DFT results

Ca1 Rh2 Y2 (P4/mbm, No. 127) | r²SCAN | PDOS(E$_F$) of calcium 3d orbitals per eV per atom of Ca 0.28 | PDOS(E$_F$) of yttrium 4d orbitals per eV per atom of Y 0.56 | PDOS(E$_F$) of rhodium 4d orbitals per eV per atom of Rh 0.38
Cr1 Hf1 N2 (R-3m, No. 166) | r²SCAN | PDOS(E$_F$) of chromium 3d orbitals per eV per atom of Cr 0.50 | PDOS(E$_F$) of hafnium 5d orbitals per eV per atom of Hf 0.24 | PDOS(E$_F$) of nitrogen 2p orbitals per eV per atom of N 0.057
ordered YSe$_{0.75}$S$_{0.25}$ (Cmmm, No. 65) | r²SCAN | PDOS(E$_F$) of yttrium 4d orbitals per eV per atom of Y 0.63 | PDOS(E$_F$) of selenium 4p orbitals per eV per atom of Se 0.064 | PDOS(E$_F$) of sulfur 3p orbitals per eV per atom of S 0.040
In2 Sr1 Zn1 (Cmcm, No. 63) | r²SCAN | PDOS(E$_F$) of strontium 4d orbitals per eV per atom of Sr 0.41 | PDOS(E$_F$) of zinc 3d orbitals per eV per atom of Zn 0.009 | PDOS(E$_F$) of indium 5s orbitals per eV per atom of In 0.037 | PDOS(E$_F$) of indium 5p orbitals per eV per atom of In 0.43